When KLaTaMoO6 [C2/c, no. 15] is calculated with r2SCAN, the conventional cell volume is 520.8 Å³ and the number of formula units Z is 4.

When O3-LiCoO2 is calculated with PBEsol, the conventional cell volume (hexagonal axes, 12 atoms) is 94.69 Å³ and the volume per atom is 7.891 Å³.

When Y(OH)2Br [P2_1/m, no. 11] is calculated with rev-vdW-DF2, the conventional cell volume is 151.9 Å³, the number of formula units Z is 2 and the volume per atom is 12.66 Å³.

When Fe3B4 [Immm, no. 71] is calculated with r2SCAN, the conventional cell volume is 108.4 Å³, the number of formula units Z is 2 and the volume per atom is 7.740 Å³.

We ran PBEsol on Th4GeAs3 [Pm-3m, no. 221] and found that its conventional cell volume is 212.0 Å³, its number of atoms in the cell is 8 and its volume per atom is 26.50 Å³.

When Sr2MnO3Cl [P4/nmm, no. 129] is calculated with r2SCAN, the conventional cell volume is 219.8 Å³, the number of formula units Z is 2 and the volume per atom is 15.70 Å³.

When BaSr2NiS3O [C2/c, no. 15] is calculated with PBEsol, the conventional cell volume (Z = 4) is 743.6 Å³.

We ran PBE on Pt8GeSi3 [Pm, no. 6] and found that its conventional cell volume (12 atoms) is 182.9 Å³.

When TiV2Al [I4/mmm, no. 139] is calculated with PBEsol, the conventional cell volume (16 atoms) is 228.8 Å³.

When AgHgInF6 [P4_2nm, no. 102] is calculated with r2SCAN, the conventional cell volume (18 atoms) is 288.9 Å³.

When VO2 [P2_1/c, no. 14] is calculated with MACE-MPA-0 (machine-learned potential), the conventional cell volume (12 atoms) is 116.5 Å³.

When Pb3ZrNb2O9 [Pm] is calculated with PBEsol, the conventional cell volume is 203.8 Å³ and the number of atoms in the cell is 15.

We ran PBE on BiScO3 [R-3c, no. 167] and found that its conventional cell volume (hexagonal axes, 30 atoms) is 402.6 Å³ and its volume per atom is 13.42 Å³.

We ran TM on MgGaBi [F-43m, no. 216] and found that its conventional cell volume is 312.1 Å³ and its number of atoms in the cell is 12.

When beta-Si3N4 is calculated with LAK, the conventional cell volume (Z = 2) is 145.9 Å³.

We ran r2SCAN on Na4PbS4 [P-42_1c, no. 114] and found that its conventional cell volume is 435.8 Å³ and its number of atoms in the cell is 18.

We ran PBEsol on Mg3Zn2CdO6 [P31m] and found that its conventional cell volume is 150.2 Å³, its number of formula units Z is 1 and its volume per atom is 12.52 Å³.

When Na2MgMn3Cl11 [Cm, no. 8] is calculated with r²SCAN+U, the conventional cell volume (34 atoms) is 807.8 Å³.

We ran PET-OMat-S (machine-learned potential) on SrLa2Se3 [P-3m1, no. 164] and found that its conventional cell volume is 175.8 Å³, its number of atoms in the cell is 6 and its volume per atom is 29.31 Å³.

When Hf3SnO8 [C222] is calculated with r2SCAN, the conventional cell volume (Z = 2) is 331.6 Å³.

When FeAsO4 [Cmcm, no. 63] is calculated with r²SCANh, the conventional cell volume (Z = 4) is 277.4 Å³.

When In6AlP5As2 [R3m, no. 160] is calculated with revPBE, the conventional cell volume (hexagonal axes, 42 atoms) is 1151 Å³.

When LuHgSn [F-43m, no. 216] is calculated with optB88-vdW, the conventional cell volume is 321.8 Å³ and the number of atoms in the cell is 12.

We ran HSE06 on ZnIn2O4 [Cmcm, no. 63] and found that its conventional cell volume (Z = 4) is 327.1 Å³.